First-principles data

Compound, Symmetry, Functional, Result
hexagonal Mo3Co3As2P, "P-62m, #189", PBE, volume of the conventional unit cell 117.4 Å³; number of formula units Z 1
In2Ru2O7, Fd-3m, r2SCAN+rVV10, volume of the conventional unit cell (88 atoms) 989.1 Å³; volume per atom 11.24 Å³
orthorhombic TaVPt6, "Cmmm, #65", r2SCAN+D3(BJ), volume of the conventional unit cell (Z = 2) 239.8 Å³
orthorhombic In7Pb5, "Pmm2, #25", r2SCAN+SOC, volume of the conventional unit cell (Z = 1) 343.7 Å³
triclinic Bi17Sc6O33(BO3), "P1, #1", r2SCANh, volume of the conventional unit cell (60 atoms) 953.4 Å³
MnP-type nickel monosilicide, -, r2SCAN-L, volume of the conventional unit cell (Z = 4) 96.96 Å³
monoclinic Li2LaYTe4, "P2/m, #10", r2SCAN, volume of the conventional unit cell (8 atoms) 244.4 Å³
tetragonal Mg16Co15InGe16, "I-42m, #121", r2SCAN, volume of the conventional unit cell (Z = 2) 1502 Å³
pyrochlore La2Mo2O7, -, r2SCAN, volume of the conventional unit cell (Z = 8) 1189 Å³
monoclinic Pd2Au2Zn3, "C2/m, #12", r2SCAN, volume of the conventional unit cell 223.0 Å³; number of atoms in the cell 14
tetragonal Ti4NiAg, "P4/mmm, #123", EAM (force field), volume of the conventional unit cell 99.92 Å³; number of formula units Z 1
monoclinic Mg3Ru5P4, "Pm, #6", r2SCAN, volume of the conventional unit cell (Z = 1) 169.3 Å³
Cu2AlGaTe4, Pc, r2SCAN, volume of the conventional unit cell 438.0 Å³; number of formula units Z 2; volume per atom 27.38 Å³
rhombohedral Li2Ni3RuO8, "R-3, #148", r2SCAN, volume of the conventional unit cell (hexagonal axes) 414.1 Å³; number of atoms in the cell 42; volume per atom 9.860 Å³
GeSiN2O, Cm, MACE-MPA-0 (machine-learned potential), volume of the conventional unit cell (20 atoms) 262.6 Å³
Sn2SSe, R-3m, SevenNet-l3i5 (machine-learned potential), volume of the conventional unit cell (hexagonal axes) 315.8 Å³; number of atoms in the cell 12